r2SCAN gives Zr2Si on top of Ge (111) an interfacial energy of 0.30 J m⁻².

GW (G0W0@r²SCAN) gives Ga4SnSb2Se in I-42m a calculated smallest direct band-gap energy Eg,dir of 0.61 eV, a QP renormalization factor Z_VBM of 0.74, a QP renormalization factor Z_CBM of 0.75, a calculated energy gap including spin-orbit interaction of 0.49 eV and a calculated minimum vertical band gap in the presence of SOC of 0.49 eV.

revTPSS predicts that Bi1 O2 Y2 in I4/mmm has an electronic density of states near the Fermi level (within about 0.2 eV) of 0.121 states/eV per atom.

r2SCAN predicts that ScNiRhSn in F-43m has a formation energy per atom of -0.69 eV atom⁻¹.